BaSrSnSe4 (space group Ama2, #40), (110) facet, terminated by Se over Se and Se by r2SCAN+rVV10 -> E_surf 0.39 J m⁻²
NaAlGeO4 (space group I-4, #82), (100) facet by DFT (r2SCAN) -> E_surf 1.28 J m⁻²
Rb6MgTl6Sn6 (space group R-3, #148), (11-20) facet by DFT (r2SCAN) -> E_surf 0.19 J m⁻²
SnTe3 (space group C2/m, #12), (20-1) facet by r2SCAN+rVV10 -> E_surf 0.31 J m⁻²
Sc4Zr5S9 (space group P-6m2, #187), (20-21) facet by r2SCAN+rVV10 -> E_surf 1.53 J m⁻²
Zr9C6As4 (space group C2/m, #12), (20-1) facet by DFT (r2SCAN) -> E_surf 1.65 J m⁻²
ZrNF (space group P21/c), (011) surface, ending in F over ZrN2 by DFT (r2SCAN) -> E_surf 1.25 J m⁻²
TiMo (space group Pmmn), (010) surface, 8.9 Å film by DFT-PBEsol -> E_surf 2.48 J m⁻²
Y5ZrN6 (space group C2/m), (40-1) surface by DFT (r2SCAN) -> E_surf 1.56 J m⁻²
Cr4CH2 (space group Pbam), (010) surface by DFT (r2SCAN) -> E_surf 1.65 J m⁻²
VSbO5 (space group C2/c), (11-1) surface, ending in half a plane of Sb over O by DFT (r2SCAN) -> E_surf 0.99 J m⁻²
HoZn3 (space group Pnma, #62), (001) facet, terminated by Ho over Zn by DFT (r2SCAN) -> E_surf 1.32 J m⁻²
Ti5CuSb3 (space group P6_3/mcm, #193), (10-10) facet, terminated by Sb over Ti by DFT (r2SCAN) -> E_surf 1.24 J m⁻²
Na3HfNbSi3O12 (space group Cc, #9), (100) facet by r2SCAN+rVV10 -> E_surf 1.16 J m⁻²
Ho2CdGe2 (space group P4/mbm), (210) surface by DFT (r2SCAN) -> E_surf 1.20 J m⁻²
Cs2GeCl4 (space group Pnma, #62), (001) facet, alternative termination by r2SCAN+rVV10 -> E_surf 0.21 J m⁻²
Cu9Au5 (space group R-3m, #166), (01-12) facet by DFT (r2SCAN) -> E_surf 1.09 J m⁻²
Mg2Ge3O8 (space group P63mc), (0001) surface by r2SCAN+U (remark: may be polar) -> E_surf 1.20 J m⁻²
niobium pentoxide (space group C2, #5), (001) facet, terminated by O over Nb by DFT (r2SCAN) -> E_surf 0.42 J m⁻²
strontium zirconium selenide (space group Pnma, #62), (010) facet, film 7.9 angstroms in thickness by vdW-DF-cx (remark: doubtful: it includes the strain energy of another functional's geometry) -> E_surf 0.75 J m⁻²
Pm3Er (space group P6_3/mmc, #194), (10-10) facet by DFT-PBEsol -> E_surf 0.99 J m⁻²
ordered CuIn0.5Al0.5SeS (space group P1, #1), (100) facet by DFT (r2SCAN) -> E_surf 0.47 J m⁻²
ordered Ba0.25Sr0.75WON2 (space group P1, #1), (01-1) facet by DFT (r2SCAN) (remark: may be polar) -> E_surf 2.04 J m⁻²
HfZr4C4 (space group C2/m, #12), (101) facet by DFT (r2SCAN) -> E_surf 1.93 J m⁻²
SrCu4S3 (space group Cmcm, #63), (100) facet, terminated by SrCu4S3 over SrCu4S3 by DFT (r2SCAN) -> E_surf 0.63 J m⁻²
Nd3FeO6 (space group Cmc21), (131) surface by r2SCAN+U (remark: may be polar) -> E_surf 1.22 J m⁻²
Au3Ag7 (space group C2/m, #12), (001) facet, film 14.3 angstroms in thickness by DFT-PBEsol -> E_surf 1.26 J m⁻²
2H-silver ferrite (space group P6_3/mmc, #194), (10-11) facet, terminated by a half-occupied layer of Fe over O by r2SCAN+U -> E_surf 1.13 J m⁻²
Ag2HgGeTe2S2 (space group Fmm2, #42), (111) facet by r2SCAN+rVV10 -> E_surf 0.33 J m⁻²
La2Ir5Ga2 (space group R-3m, #166), (01-18) facet by DFT (r2SCAN) -> E_surf 1.70 J m⁻²
SrAg4Si2 (space group Cmmm), (150) surface by DFT (r2SCAN) -> E_surf 0.90 J m⁻²
NbRuB (space group Pmma, #51), (311) facet by DFT (r2SCAN) -> E_surf 2.79 J m⁻²